First-principles data

tetragonal AgBeP (P4/nmm, no. 129) / PET-OMat-S (machine-learned potential) / cell volume: 87.41 Å³ / number of atoms in the cell: 6 / volume per atom: 14.57 Å³
monoclinic La₆CoIn₂ (C2/m, no. 12) / DFT (r2SCAN) / cell volume (18 atoms): 572.6 Å³
orthorhombic LaTaN₂ (Pnma, no. 62) / DFT (r2SCAN) / cell volume: 223.8 Å³ / number of formula units Z: 4 / volume per atom: 13.99 Å³
tetragonal Ga₂O₂Se (I4/mmm, no. 139) / AM05 / cell volume (10 atoms): 134.8 Å³ / volume per atom: 13.48 Å³
monoclinic Mg₂Zn₂S₃Se (Pm, no. 6) / DFT (PBE) / cell volume (8 atoms): 179.9 Å³
orthorhombic MgTaSbO₆ (Pbcn, no. 60) / r2SCAN+rVV10 / cell volume (Z = 4): 396.7 Å³ / volume per atom: 11.02 Å³
orthorhombic LiFeSnO₄ (Pmc2₁, no. 26) / r2SCAN+U / cell volume: 154.0 Å³ / number of formula units Z: 2
HgF2 (P-6m2) / DFT (r2SCAN) / cell volume: 188.5 Å³ / number of atoms in the cell: 12 / volume per atom: 15.71 Å³
triclinic C₃H₆N₁₀O₃ (P1, no. 1) / HSE06+D3(BJ) / cell volume: 208.8 Å³ / number of atoms in the cell: 22
trigonal Ta₂MoTe₂S₄ (P3m1, no. 156) / r2SCAN+rVV10 / cell volume (Z = 1): 198.3 Å³ / volume per atom: 22.03 Å³
cubic Co₇Al (Fm3̄m, no. 225) / optB86b-vdW / cell volume (32 atoms): 345.3 Å³
cubic Mo₂Ir (Fm3̄m, no. 225) / DFT (PBE) / cell volume (Z = 4): 218.2 Å³
rhombohedral SrPdSb₂O₆ (R3, no. 146) / MACE-MPA-0 (machine-learned potential) / cell volume (hexagonal axes, Z = 3): 482.3 Å³
Mg2Cd3S4Se (R3m) / SevenNet-0 (machine-learned potential) / cell volume (hexagonal axes): 771.5 Å³ / number of formula units Z: 3
tetragonal Ni₄Rh (I4/m, no. 87) / DFT (r2SCAN) / cell volume (Z = 2): 112.9 Å³ / volume per atom: 11.29 Å³
monoclinic K₃La(PO₄)₂ (P2₁/m, no. 11) / DFT (r2SCAN) / cell volume: 409.1 Å³ / number of atoms in the cell: 28 / volume per atom: 14.61 Å³
W3Ni4Pd5 (Pmmm) / DFT (r2SCAN) / cell volume: 162.5 Å³ / number of formula units Z: 1
monoclinic cadmium pyroniobate (C2/m, no. 12) / DFT (r2SCAN) / cell volume: 340.7 Å³ / number of formula units Z: 2
monoclinic Ru₂CuAl₆ (C2/m, no. 12) / DFT (r2SCAN) / cell volume: 248.1 Å³ / number of formula units Z: 2 / volume per atom: 13.78 Å³
GaAlBP3 (Imm2) / PET-MAD-S 1.6 (machine-learned potential) / cell volume: 206.9 Å³ / number of formula units Z: 2
TiNbFe2CoSi (Cmc21) / DFT (r2SCAN) / cell volume: 312.7 Å³ / number of formula units Z: 4
Y3Sc3Ga2N8 (R3m) / DFT (PBEsol) / cell volume (hexagonal axes, 48 atoms): 569.4 Å³
AcPtInSn2 (P4/nmm) / DFT (r2SCAN) / cell volume: 263.3 Å³ / number of atoms in the cell: 10
YZnSi (P-6m2) / r2SCAN+rVV10 / cell volume: 58.23 Å³ / number of atoms in the cell: 3 / volume per atom: 19.41 Å³